Computed values

Compound; Symmetry; Method; net spin magnetic moment including spin–orbit interaction [μB per formula unit]
WNi14Al; P4/mmm; r2SCAN; 5.94
Zr4Cu3Au; Pmm2; r2SCAN; 0.28
Ni-In-Sn compound Ni8InSn2; Immm, No. 71; r2SCAN; 0.46
Ag3BiF8; P2; r2SCAN; 1.97
V3Sb(PO4)6; P1, No. 1; r2SCAN; 2.00
Ba5Zn2Sn; I4/mcm; r2SCAN; 0.78
Y8PtAs3Te4; R-3m, No. 166; r2SCAN+rVV10; 1.05
La-Zn-Bi compound La8ZnBi5; I-4, No. 82; r2SCAN+rVV10; 1.43